Computed values

Formula; Symmetry; System; Functional; Remark; Result
V₅Ru₆Ir intermetallic; Immm, no. 71; -; r²SCAN; -; "real relative permittivity (n² − k²) at 633 nm 10; imaginary part of the dielectric function at 633 nm 50"
C₁₀H₆N₂O₄; P1̄, no. 2; H vacancy defect (VH), 2i Wyckoff site with reduced coordinates (0.07, 0.11, 0.45); r2SCAN+rVV10 with HSE06 band edges; -; "number of unpaired electrons in the +1 charge state 0.00; number of unpaired electrons in the 0 charge state 1; number of unpaired electrons in the -1 charge state 0.00"
Sr2YCu2AlO7; Ima2; -; HSE06; -; size of the largest magnetic moment inside any copper atomic sphere 0.68 Bohr magnetons
Ca₂Zn₃ intermetallic; Immm, no. 71; -; r²SCAN; -; DOS at the Fermi level 0.55 per eV per atom
Mg₃MoN₄ (magnesium molybdenum nitride); Pmn2₁, no. 31; Mo interstitial (Moᵢ), chemical potential limit: equilibrium with host decomposition phases; r2SCAN with HSE06 band edges; further charges may be stable; "formation energy in the +3 charge state with the Fermi level at the valence band maximum -0.43 eV; formation energy in the +2 charge state with the Fermi level at the valence band maximum 0.94 eV; formation energy in the +1 charge state with the Fermi level at the valence band maximum 3.51 eV"
PTO; R3̄, no. 148; -; an optimally tuned hybrid with spin-orbit coupling; -; theoretical electronic band gap 3.4 eV
Bi₂In₄S₉ (bismuth indium sulfide); P3̄c1, no. 165; -; r²SCAN; -; compression modulus 76 GPa
ReI3; P21/m; O on I's site, site 2e at 0.46 0.25 0.56, in equilibrium with the phases into which the crystal would decompose; r2SCAN+rVV10 with HSE06 band edges; -; "formation energy in the 0 charge state with the Fermi level at the valence band maximum 1.37 eV; formation energy in the -1 charge state with the Fermi level at the valence band maximum 2.33 eV"
FrNa₂PS₄; I4̄2m, no. 121; -; HSE06; -; "theoretical minimum direct band gap 3.82 eV; theoretical band gap with SOC 3.71 eV; theoretical Eg^dir (with SOC) 3.81 eV"
ScMg₂Pd₅ intermetallic; I4/mmm, no. 139; -; r²SCAN; -; "modulus of elasticity in shear 53.9 GPa; E-modulus 142 GPa; Poisson coefficient 0.32; density 8.29 g cm⁻³; bulk modulus 129 GPa; universal anisotropy factor AU 0.89"
HfCr₂N (hafnium chromium nitride); P4/nmm, no. 129; -; MACE-MPA-0 (machine-learned potential); -; compression modulus 242 GPa
Bi₁₃O₂₀ (bismuth oxide); I23, no. 197; -; r2SCAN and HSE06; -; "ε_inf 5.64; ionic dielectric constant 53.7; refractive index 2.38; refractive index anisotropy (Δn) 0.000; R (below Eg) 0.166; electronic part of the polarisability (αel) 79.7 Å³ per formula unit"